Calculated properties

According to DFT (r2SCAN), AgAuCdO4 (P-1) has a cell volume V of 176.6 Å³ and a number of atoms in the cell of 14.
At the B3LYP level, CdBi2S4 (C2/m) shows a cell volume V of 784.6 Å³ and a number of formula units Z of 4.
According to PBE+D3(BJ), TiCl4 (P2/c) has a cell volume V of 248.0 Å³ and a number of atoms in the cell of 10.
At the DFT (r2SCAN) level, Sc2AsO2 (I4/mmm) shows a cell volume V of 151.8 Å³, a number of atoms in the cell of 10 and a volume per atom of 15.18 Å³.
According to DFT (r2SCAN), TiAl2 (Cmcm) has a cell volume V of 191.6 Å³, a number of formula units Z of 4 and a volume per atom of 15.96 Å³.
At the MACE-MPA-0 (machine-learned potential) level, Ti2HfSe (Cmcm) shows a cell volume V of 282.9 Å³ and a number of formula units Z of 4.
According to DFT (PBEsol), Al5Cu2NiAg2 (Cm) has a cell volume V of 295.6 Å³, a number of atoms in the cell of 20 and a volume per atom of 14.78 Å³.
At the optB88-vdW level, NbSbCl (P3m1) shows a cell volume V (Z = 1) of 68.27 Å³ and a volume per atom of 22.76 Å³.